Simulation summary

Calculations on Ba<sub>3</sub>Se<sub>2</sub>Te [P-3m1, trigonal] with N12 yield a total (electronic + ionic) dielectric constant of 14.6. Calculations on ZrCuSiAs-type LaZnAsO with r²SCAN yield a total (electronic + ionic) dielectric constant of 24.2. With r²SCAN, we obtain for Ca<sub>2</sub>VO<sub>3</sub>(AsO<sub>4</sub>) [Cm, monoclinic] a total (electronic + ionic) dielectric constant of 8.3. With r²SCAN, we obtain for magnesium tin oxide (MgSnO<sub>3</sub>) [C2/m, monoclinic] a total (electronic + ionic) dielectric constant of 11.6. When MgSnO3 (phase not stated) is measured, the static permittivity is 33 (ceramic, 293 K, at 1 MHz). With PBEsol, we obtain for FrRb2Ag3Bi2 [R-3m] (remark: doubtful) a total (electronic + ionic) dielectric constant of 14.9. Calculations on rubidium mercury indium bromide (RbHgInBr<sub>6</sub>) [P312, trigonal] with PBEsol yield a total (electronic + ionic) dielectric constant of 9.1. Calculations on potassium lithium telluride (KLiTe) [P4/nmm, tetragonal] with r2SCAN and r2SCAN+rVV10 yield a total (electronic + ionic) dielectric constant of 7.6. With r²SCAN, we obtain for barium platinum oxide (Ba<sub>4</sub>PtO<sub>6</sub>) [R-3c, rhombohedral] a total (electronic + ionic) dielectric constant of 17.7. Calculations on La3CuO6 [P2/m] with r²SCAN yield a total (electronic + ionic) dielectric constant of 18.4. With PBEsol, we obtain for Sc3GaAlN5 [R3m] (-3% uniaxial strain along [0001]) a total (electronic + ionic) dielectric constant of 11.9. Calculations on Li2BaSe2 [P-3m1] with PBEsol yield a total (electronic + ionic) dielectric constant of 10.4. Calculations on rock-salt NaF [Fm-3m, cubic] with r²SCAN yield a total (electronic + ionic) dielectric constant of 4.7. In the lab, it shows a static permittivity of 5.08 (298 K, at 5 kHz).